DFT results

Formula & Space group & System & Theory & Remark & Result \\
\hline
Han purple (BaCuO$_6$Si$_2$) & I4/mmm, #139 & neutral H interstitial, 40-atom simulation cell & r2SCAN & - & total spin moment m$_s$ of the cell 5 μ_B; highest spin moment of any atom 0.881 μ_B \\
orthorhombic Ga$_3$YZr & Immm, #71 & - & r2SCAN & - & ω$_{max}$(Γ) without LO-TO splitting 241 cm⁻¹; frequency of the lowest-lying optical mode 69 cm⁻¹; vibrational frequency of yttrium moving in phase with its own copies 134.6 cm⁻¹ \\
orthorhombic Ru$_6$Sc$_5$W(0 0 1) surface & Cmmm, #65 & outermost layer 3 Sc, subsurface 3 Ru & r2SCAN & - & workfunction 2.97 eV \\
triclinic F$_5$O$_7$V$_4$ & P1, #1 & - & HSE06 & - & magnitude of the largest V magnetic moment within atomic spheres 0.71 μ_B \\
Rb2CaCl2I2 & I4/mmm & (100) surface, 8.0 Å film & optB88-vdW & doubtful: it includes the strain energy of another functional's geometry & surface energy σ 0.32 J/m^2 \\
rhombohedral As$_2$CrLa(11-20) surface & R-3m, #166 & d$_{slab}$ = 6.0 Å & HSE06 & doubtful: it includes the strain energy of another functional's geometry & surface energy σ 1.10 J/m^2 \\
SrMnP2O7 & P21/c & - & r2SCAN+U & - & rms vibrational amplitude of strontium along a single axis at T = 0 K 0.041 Å; rms vibrational amplitude of manganese along a single axis at T = 0 K 0.046 Å; rms vibrational amplitude of phosphorus along a single axis at T = 0 K 0.041 Å; rms vibrational amplitude of oxygen along a single axis at T = 0 K 0.060 Å \\
rhombohedral Br$_4$Cs$_6$S & R-3c, #167 & - & r2SCAN+rVV10 & - & V/N 44.6 Å³ per atom \\
tetragonal Ge$_4$MoSi$_4$W$_3$ & P4mm, #99 & neutral Ge-site vacancy (next to 1 Mo, 5 Si and 4 W), 48-site supercell, all Δμ = 0 relative to the elemental phases & PBEsol & - & defect formation energy 1.92 eV \\
hexagonal RuSiTa & P-62m, #189 & - & r2SCAN & - & N_5d(E$_F$) of Ta in states/(eV·Ta atom) 1.05; N_4d(E$_F$) of Ru in states/(eV·Ru atom) 0.80; N_3p(E$_F$) of Si in states/(eV·Si atom) 0.17 \\
orthorhombic BeKO$_4$P & Pna2$_1$, #33 & C incorporated on the O sublattice, position 4a, x/a = 0.01, y/b = 0.59, z/c = 0.01 & HSE06 & - & transition level ε(-2/-1) measured from the VBM 6.05 eV; transition level ε(-2/-1) measured down from the CBM 1.16 eV \\
monoclinic Ba$_2$CaO$_8$P$_2$ & C2/m, #12 & - & r2SCAN & - & E_above_hull 60 meV atom⁻¹; cohesion energy 5.83 eV per atom; density 3.76 g/cm3 \\
CaTa3S6 & P63/mcm & - & r2SCAN & - & bulk modulus 72 GPa \\
Al3O3N & R-3m & (10-10) surface & r2SCAN & - & surface energy σ 2.14 J/m^2 \\
orthorhombic CoP$_2$Ru & Pmn2$_1$, #31 & H interstitial & r2SCAN & - & E$_{bind}$ (single H interstitial) -1.18 eV; excess volume of the cell with one added H atom over the pristine cell 3.5 Å^3; change in total magnetization of the cell upon insertion of one H atom 0.00 μ_B \\
tetragonal InPPt$_5$(0 0 1) surface & P4/mmm, #123 & outermost layer a half layer of P, subsurface 2 Pt & r2SCAN & - & surface energy σ 1.40 J/m^2 \\
ullmannite-type IrSbSe & - & for T = 600 K & r2SCAN & - & cubic-to-harmonic force ratio in percent at classical thermal displacements 17; four-phonon percentage of the total scattering rate of heat-carrying phonons 4; coherences' conductivity κ$_C$ as a percentage of total lattice thermal conductivity 1 \\
orthorhombic LiNNi & Pmc2$_1$, #26 & - & r2SCAN & - & m$_e$* 0.48 m₀ \\
tetragonal ordered Zn$_{0.4}$Hg$_{0.6}$Te & I-4m2, #119 & - & B3LYP & - & theoretical E$_g$^dir 0.950 eV \\
orthorhombic CuC$_6$N$_2$H$_4$SCl & Ima2, #46 & - & r2SCAN+rVV10 and r2SCAN & - & Frohlich constant for electrons 2.79; electron polaron binding energy 55 meV; effective mass of the electron polaron 4.6 m₀; α$_h$ 3.24; E$_{bind}$ of the hole polaron 64 meV \\
orthorhombic BaZnOS(010) on top of cubic MgRh$_2$O$_4$(100) & - & - & r2SCAN+rVV10 with HSE06 band edges & - & band offset VBM(film) − VBM(substrate) -0.01 eV; band offset CBM(film) − CBM(substrate) 0.25 eV \\
CuNiP2O7 & C2 & - & r2SCAN+U & - & distance between the nearest phosphorus and oxygen atoms 1.50 Å; distance between the nearest nickel and oxygen atoms 1.97 Å; distance between the nearest copper and oxygen atoms 1.99 Å \\
Er2CuS2O14Te2 & P-1 & - & r2SCAN & 4f levels left out & E_above_hull 0.0 meV atom⁻¹; density 5.69 g/cm3; net non-4f magnetic moment 0.00 μB per formula unit; ΔE$_f$ with SOC -1.991 eV per atom \\
monoclinic CoSnZn & P2$_1$/m, #11 & - & r2SCAN & - & maximum ρλ over the transport axes 19.7 ×10⁻¹⁶ Ω m²; transport spin polarization 70 % \\
GaAlP2 & I-42d & Ga vacancy & r2SCAN with HSE06 band edges & further charges may be stable & number of unpaired electrons per defect of charge +3 0.00; number of unpaired electrons per defect of charge +1 0.00; number of unpaired electrons per defect of charge -1 2; number of unpaired electrons per defect of charge -2 1; number of unpaired electrons per defect of charge -3 0.00 \\
tetragonal AmOSbZn & P4/nmm, #129 & - & r2SCAN & - & net spin moment 1.54 Bohr magnetons per atom \\
BaRu2O6 & Pbam & - & SevenNet-l3i5 (machine-learned potential) & - & formation energy -1.40 eV per atom \\
cubic GeZr & Fm-3m, #225 & - & r2SCAN & - & net spin moment 0.00 Bohr magnetons per atom \\
hexagonal FePt$_2$(10-10) surface & P-62m, #189 & d$_{slab}$ = 6.4 Å & PBEsol+DMFT & - & maximum long-time d-shell magnetic moment in the paramagnetic phase 2.988 μ_B; maximum short-time (τ = 0) d-shell moment 3.118 μ_B \\
BaAcAlTe4 & P21/m & - & r2SCAN+rVV10 & - & barium 5p occupation number per atom 6.0; centre of gravity of the occupied Ba 5p states with respect to the top of the valence band -13.69 eV; aluminum 3p occupation number per atom 1.9; actinium 6d occupation number per atom 1.8; actinium 5f occupation number per atom 0.4; centre of gravity of the occupied Ac 5f states with respect to the top of the valence band -3.10 eV \\
zircon-type HfO$_4$Si & - & Ti incorporated on the Hf sublattice & HSE06 & shallow levels aren't counted & most positive stable net charge 1 e; lowest stable charge state -2 e \\
rhombohedral AgCoSe$_2$ & R3m, #160 & - & r2SCAN shifted to the HSE06 gap & - & refractive index in the long-wavelength limit 3.75; ion-clamped dielectric constant 14.1; refractive index at 589 nm 4.19; optical anisotropy Δn in the long-wavelength limit 0.094; birefringence (λ = 589 nm) 1.250; photon energy at which the direct absorption coefficient reaches 1 μm⁻¹ 1.60 eV \\